GaCd<sub>4</sub>MgLi<sub>7</sub>Ge<sub>3</sub>O<sub>16</sub> (#1), H interstitial defect (H<sub>i</sub>) / the study of a defect in DD-RSH-CAM (with r²SCAN's lattice and size correction) / interstitial hydrogen's donor level below the conduction-band bottom, by DD-RSH-CAM 0.58 eV / defect's acceptor level by DD-RSH-CAM, above the valence-band top 4.89 eV / defect's deepest level by DD-RSH-CAM, from the nearer band edge 0.58 eV / formation energy of interstitial H⁺ at the valence-band top, from H2 gas, by DD-RSH-CAM -2.95 eV
Ga<sub>2</sub>MgGeN<sub>4</sub> (#121), Ce on the Mg site (Ce<sub>Mg</sub>) / r²SCAN with HSE06 band edges (remark: further charges may be stable) / zero phonon line (electron capture at charge +2) 1.81 eV / relaxation energy (electron capture at charge +2) 0.43 eV / emission peak if radiative (electron capture at charge +2) 1.39 eV